DFT results

According to DFT-r2SCAN, As6Pd21Sr2 [Fm-3m, No. 225] has a volume of the conventional unit cell (116 atoms) of 1938 Å³.
At the r²SCAN+rVV10 level, Ag3Cl6Cs2Tl [P4/mmm, No. 123] shows a cell volume (Z = 1) of 389.3 Å³ and a volume per atom of 32.44 Å³.
According to rVV10, B3InN4 [Imm2, No. 44] has a unit cell volume (Z = 2) of 186.6 Å³.
At the DFT-r2SCAN level, CuGd2 [I4/mmm, No. 139] shows a volume of the unit cell (6 atoms) of 149.9 Å³.
According to Stillinger-Weber (force field), Zn3S2Se [Imm2] has a volume of the conventional unit cell (12 atoms) of 252.2 Å³.
According to DFT-PBEsol, Co2Pd [I4/mcm, No. 140] has a volume of the unit cell (12 atoms) of 157.5 Å³ and a volume per atom of 13.12 Å³.
At the rev-vdW-DF2 level, GeSe2Sn [Pmn2_1, No. 31] shows a conventional cell volume (8 atoms) of 203.4 Å³.
According to DFT-r2SCAN, CaH4P2O8 [P-1] has a unit cell volume of 300.0 Å³ and a number of atoms in the cell of 30.
According to DFT-r2SCAN, Sr2Ir3ZnGe4 [P-4m2] has a unit-cell volume (Z = 1) of 191.5 Å³.
At the PET-OMat-S (machine-learned potential) level, Ge4NbRu5 [P4/mmm, No. 123] shows a unit cell volume (10 atoms) of 143.8 Å³.
According to DFT-r2SCAN, Fe3NbO6 [Cc, No. 9] has a unit-cell volume (80 atoms) of 903.2 Å³ and a volume per atom of 11.29 Å³.
At the DFT-HSE06 level, Al4IrPt4Rh [C2/m, No. 12] shows a cell volume V (20 atoms) of 299.5 Å³.
According to PET-MAD-S 1.6 (machine-learned potential), Nb5TaV4 [Amm2, No. 38] has a unit-cell volume of 327.8 Å³ and a number of atoms in the cell of 20.
At the DFT-r2SCAN level, GaGeHPb [P3m1, No. 156] shows a cell volume (4 atoms) of 76.88 Å³.
At the r²SCAN+U level, Co6Li13O20Ru [P1, No. 1] shows a cell volume (Z = 1) of 325.2 Å³ and a volume per atom of 8.130 Å³.
At the optB88-vdW level, ScTi2B4 [Immm] shows a unit-cell volume (Z = 2) of 144.9 Å³.
According to DFT-r2SCAN, CdOS25Zn25 [R3, No. 146] has a unit cell volume (hexagonal axes, Z = 3) of 3026 Å³.
According to DFT-PBEsol, Pb6Se7Zn [I4/mmm, No. 139] has a conventional cell volume (Z = 2) of 764.9 Å³.
According to DFT-r2SCAN, FeTl3 [P4_2/mnm, No. 136] has a unit cell volume of 400.1 Å³, a number of formula units Z of 4 and a volume per atom of 25.01 Å³.
At the MACE-MPA-0 (machine-learned potential) level, Co2FeGe [P4/mmm, No. 123] shows a unit cell volume (Z = 1) of 46.96 Å³.
At the r²SCAN+rVV10 level, VTe3 [P21/m] shows a cell volume of 223.2 Å³ and a number of atoms in the cell of 8.
According to PET-OMat-S (machine-learned potential), Ga2AlAs3 [F222] has a cell volume V (Z = 4) of 460.0 Å³.
At the DFT-r2SCAN level, Y2CrO6 [C2/c] shows a volume of the unit cell of 441.4 Å³ and a number of atoms in the cell of 36.
At the DFT-PBE level, CdPbSe2 [R3m, No. 160] shows a volume of the unit cell (hexagonal axes, Z = 6) of 830.5 Å³.
According to SevenNet-0 (machine-learned potential), LaMg2O6Ta [C2/m, No. 12] has a unit cell volume of 274.4 Å³ and a number of formula units Z of 2.
According to r²SCAN+rVV10, C7H14AgF3O3S4Si [P2_1, No. 4] has a unit cell volume (66 atoms) of 741.8 Å³.
At the DFT-r2SCAN level, Cd2Hg2MgSe5 [I-4m2, No. 119] shows a conventional cell volume of 571.8 Å³ and a number of formula units Z of 2.
According to MACE-MPA-0 (machine-learned potential), Hf2S6Zr [P-3m1, No. 164] has a cell volume (9 atoms) of 182.5 Å³ and a volume per atom of 20.28 Å³.
At the DFT-r2SCAN level, Ba2SrCaP2O [Cmme] shows a unit cell volume (Z = 4) of 760.6 Å³.
According to DFT-r2SCAN, Ga3Sc [P6_3/mmc, No. 194] has a volume of the unit cell (Z = 2) of 137.1 Å³ and a volume per atom of 17.14 Å³.
According to optB88-vdW, 3R-Se2W has a unit cell volume (hexagonal axes, Z = 3) of 193.7 Å³ and a volume per atom of 21.52 Å³.
According to MACE-MPA-0 (machine-learned potential), MoGe2 [Pnma] has a unit-cell volume (12 atoms) of 193.9 Å³.